DFT results

At the DFT (r2SCAN) level, PdPtCu6 [P4/mmm, no. 123] shows an electron occupation of the 4d subshell per palladium atom of 9.5, a band center ε_4d − E_F of occupied Pd states of -2.95 eV, an electron occupation of the 5d subshell per platinum atom of 9.3, a band center ε_5d − E_F of occupied Pt states of -3.16 eV, an electron occupation of the 3d subshell per copper atom of 9.8 and a band center ε_3d − E_F of occupied Cu states of -2.49 eV.

According to DFT (r2SCAN), Gd3ZnAlS7 [P63, no. 173] has an electron occupation of the 3p subshell per sulfur atom of 4.8 and an occupied S 3p band center relative to the valence band maximum of -2.04 eV.